DFT results

r²SCAN shifted to the HSE06 gap with spin–orbit coupling predicts that NaAgPbBr$_4$ [Imma] has a direct optical absorption onset E$_{onset}$ at 1 μm⁻¹ of 3.39 eV, a calculated E$_{onset}$ − E$_g$ of 0.16 eV, a direct optical absorption onset E$_{onset}$ at 10 μm⁻¹ of 3.57 eV, a direct optical absorption coefficient α at λ = 589 nm of 0.00 per μm and an ideal solar conversion efficiency of a 0.5 micron thick PV cell without phonon-assisted absorption of 1.6 %.
r²SCAN with HSE06 band edges predicts that the Sc$_{Al}$ defect in aluminum nitride (in the growth limit that most favours this defect) has a formation energy for E$_F$ in the middle of the band gap of 1.33 eV.
r²SCAN predicts that Zr$_3$Pd$_2$PtZn$_3$ [P$\bar{6}$2m] has a bare plasma frequency ω$_{pl}$ of 3.47 eV, a root mean square (RMS) electron velocity on the Fermi surface of 3.80 ×10⁵ m/s, a product of electrical resistivity ρ and carrier mean free path λ of 16.4 ×10⁻¹⁶ Ω m², a minimum plasma energy ħω_p of 2.83 eV, a largest principal value of ω$_p$ of 4.48 eV and a ρλ product along the best axis of 10.7 ×10⁻¹⁶ Ω m².
r²SCAN with HSE06 band edges gives interstitial Cu in beta-SrCN2 [R-3m] (remark: further charges may be stable) an E(2+/1+) - E$_{VBM}$ of 0.04 eV, an E$_{CBM}$ - E(2+/1+) of 4.34 eV, an E(1+/1−) - E$_{VBM}$ of 3.40 eV and an E$_{CBM}$ - E(1+/1−) of 0.98 eV.
PET-OMAD-S (machine-learned potential) predicts that ScAgGa [P$\bar{6}$m2] has a VRH shear modulus G of 46.48 GPa, an E$_{VRH}$ of 119.0 GPa, a C$_{11}$ of 183.8 GPa, a C$_{12}$ of 73.16 GPa, a C$_{13}$ of 50.36 GPa and a C$_{33}$ of 120.5 GPa.
r²SCAN gives Cd$_2$Zn$_5$S$_4$Se$_3$ [R3m] a ΔH$_f$ of -0.85 eV atom⁻¹.
r²SCAN predicts that CoNiSn$_6$ [C2/m] has a Co–Sn nearest-neighbor distance of 2.60 Å and a Ni–Sn nearest-neighbor distance of 2.61 Å.
r²SCAN+U gives KMn(CO$_3$)F [P$\bar{6}$c2] an energy offset ΔE to the next same-spin valence band of 0.00 eV.